Computed values

## Ba1 Li2 Mg2 Si2 in R-3m
HSE06 + SOC results
intrinsic σ/τ along the a axis at 300 K: 2.1 ×10¹⁸ per Ω m s
intrinsic σ/τ along the a axis at 600 K: 6.3 ×10¹⁸ per Ω m s
intrinsic σ/τ along the a axis at 900 K: 12 ×10¹⁸ per Ω m s
σc/τ (undoped, 300 K): 2.1 ×10¹⁸ per Ω m s
σc/τ (undoped, 600 K): 6.1 ×10¹⁸ per Ω m s
σc/τ (undoped, 900 K): 11 ×10¹⁸ per Ω m s

## Ca4Cu3Ga in Pmm2
DFT-r2SCAN results
Vzz(Ga): 4.27 ×10²¹ V/m²
asymmetry parameter η of the Ga EFG tensor: 0.46
absolute value of eQV_zz/h at the gallium nucleus: 17.6 MHz
highest nuclear quadrupole resonance frequency of gallium: 9.13 MHz

## C2H12N12O4 in C2/c, at 2 GPa
HSE06+D3 results
calculated electronic band gap: 3.3 eV

## Cd2SnGeP4 in I-4
DD-RSH-CAM+SOC results
calculated electronic band gap: 1.3 eV

## Cd1 Mg1 S1 Se1 in Cm
r2SCAN+D4 results
calculated smallest valence-to-conduction band gap at the same k-point: 2.206 eV

## Li1 N2 U1 in I4_1/amd
TASK results
electronic DOS in a window of about ±0.2 eV centered on the Fermi energy: 0.591 states/eV per atom
spin polarization ratio near the Fermi energy: 100 %
largest local spin magnetic moment μ_spin: 1.176 μ_B

## Cl4 Cs2 Pb1 in I4/mmm
r2SCAN+rVV10 results
energy separation ΔE to the next valence band: 1.63 eV

## Ti2WNi in P4/mmm, (110) surface, 4.4 Å film
DFT-r2SCAN results
surface energy per unit area: 2.3 J/m²